First-principles data

When Sr$_{3}$MoO$_{6}$ [C2/m] is calculated with r²SCAN, the Froehlich coupling parameter of the electron polaron is 4.21, the electron polaron binding energy E$_{p}$ is 226 meV, the polaron-renormalized electron effective mass is 3.9 m₀, the Fröhlich polaron coupling constant for holes is 6.28 and the mean longitudinal optical phonon energy is 50 meV.
When YScNi$_{2}$B$_{2}$C$_{2}$ [P4mm] is calculated with r²SCAN, the shear elastic modulus is 91.4 GPa, the E is 234 GPa, the Poisson's ratio σ is 0.28, the density ρ is 5.42 g/cm^3, the bulk modulus under hydrostatic loading is 176 GPa and the universal anisotropy index A^U is 0.40.
We ran r²SCAN on Na3Sr3TcO8 [R-3m] and found that its ab-plane hole mass is 2.4 m₀ and its m*$_{h}$,∥c is 11 m₀.
When MgMn$_{3}$TiO$_{8}$ [P1] is calculated with r²SCAN+U, the atomic volume is 11 Å^3/atom.
When the (101) surface of α-Ta5Si3 [I4/mcm] (ending in Si over Ta) is calculated with r²SCAN, the work function is 4.4 eV.
We ran r²SCAN on In$_{3}$GaSn [P2$_{1}$/m] and found that its Ga-site V$_{zz}$ is 2.80 ×10²¹ V/m², its asymmetry parameter of the electric field gradient at Ga is 0.26, its absolute value of eQV_zz/h at the gallium nucleus is 11.6 MHz, its highest Ga NQR frequency is 5.86 MHz, its Sn-site V$_{zz}$ is -3.36 ×10²¹ V/m² and its asymmetry parameter of the electric field gradient at Sn is 0.63.
We ran r²SCAN on V$_{4}$SnGeC$_{2}$ [P-6m2] and found that its bare Drude plasma energy is 3.86 eV, its lowest unscreened intraband plasma energy over electric-field directions is 2.48 eV, its lowest-energy plasmon is 17.78 eV, its solar absorptance at zero transmittance is 44 %, its visible transmittance T$_{vis}$ at a film thickness of 10 nm is 27 % and its width of the photon-energy range with hyperbolic dispersion is 0.00 eV.
We ran r²SCAN+rVV10 on Eu$_{2}$PI [R-3m] and found that its imaginary part of the interband dielectric function at 3 eV is 4.4 and its imaginary part of the interband dielectric function at 5 eV is 5.8.
We ran HSE06 on ordered Sr$_{0.5}$Ca$_{0.5}$F$_{2}$ [R-3m] and found that its calculated band gap is 9.0 eV.
When HfZr$_{2}$Ir$_{2}$In$_{3}$ [Amm2] is calculated with r²SCAN, the density of states at the Fermi energy is 0.32 per eV per atom.
When Sc$_{3}$BS$_{6}$ [Cmc2$_{1}$] is calculated with r²SCAN shifted to the HSE06 gap, the a-axis refractive index at 589 nm is 2.96, the refractive index n$_{b}$ at 589 nm is 2.86 and the refractive index along the c axis at 589 nm is 2.88.
We ran PET-OMAD-S (machine-learned potential) on Ba2SrAs2 [P-3m1] (+1.5% biaxial strain in the (0001) plane, other dimensions held) (remark: without LO-TO splitting) and found that its highest Γ-point phonon frequency is 135 cm⁻¹.
We ran HISS+SOC on Al$_{8}$PAs$_{3}$Sb$_{4}$ [R3m] and found that its calculated lowest direct bandgap is 1.142 eV.
When LiLa2IrO6 [P21/c] is calculated with r²SCAN, the hole eff. mass (7° from c) is 13 m₀ and the m* of holes at 7° from the normal to (100) is 37 m₀.
We ran r²SCAN on VCrH4 [P4/mmm] (no spin) and found that its density ρ is 5.07 g/cm^3, its cohesive energy is 2.96 eV per atom and its DOS at the Fermi level is 0.457 per eV per atom.
When Hf$_{4}$Mn$_{3}$Rh [P2/m] is calculated with r²SCAN, the bulk elastic modulus is 108 GPa.